K4WMoTc2O12 (I41/amd) by r2SCAN+rVV10 => net magnetization 0.00 μ_B/atom
half-Heusler LuNiBi (F-43m) by r2SCAN+rVV10 => net magnetization 0.00 μ_B/atom
AlCuF₆K (No. 99) by r2SCAN => net magnetization 0.00 μ_B/atom
Cl₂CuF₂K₂ (No. 64) by r2SCAN+rVV10 (remark: the magnetic order is undecided) => net magnetization 0.14 μ_B/atom
Cu2MgTe2 (P-3m1) by r2SCAN+rVV10 => net magnetization 0.00 μ_B/atom
CaNi₃ScSi₄ (No. 63) by r2SCAN => net magnetization 0.00 μ_B/atom
HgAu2S2 (I-42d) by r2SCAN+rVV10 => net magnetization 0.00 μ_B/atom
BiI₃Li₄Se₂ (No. 156) by r2SCAN+D4 => net magnetization 0.00 μ_B/atom
KIn(CO3)2 (Pbcn) by r2SCAN => net magnetization 0.00 μ_B/atom
Br₂CsF (No. 26) by r2SCAN => net magnetization 0.00 μ_B/atom
MoO3 (R3m) by r2SCAN+D4 => net magnetization 0.00 μ_B/atom
CCsO₄Pb (No. 1) by r2SCAN => net magnetization 0.00 μ_B/atom
CrLuSe₃ (No. 70) by r2SCAN+rVV10 => net magnetization 0.60 μ_B/atom
KGeBr3 (Cmcm) by r2SCAN+rVV10 => net magnetization 0.00 μ_B/atom
GeLaRbS₄ (No. 4) by r2SCAN+rVV10 => net magnetization 0.00 μ_B/atom
PuS (Fm-3m) by PBE => net magnetization 2.85 μ_B/atom